monoclinic ScNbO$_4$(11$\bar{1}$)/monoclinic SrNb$_2$O$_6$(011) heterojunction; r²SCAN+rVV10 with HSE06 band edges; valence band offset E$_v$(ScNbO$_4$) − E$_v$(SrNb$_2$O$_6$) -0.591 eV; conduction band offset E$_c$(ScNbO$_4$) − E$_c$(SrNb$_2$O$_6$) 0.0350 eV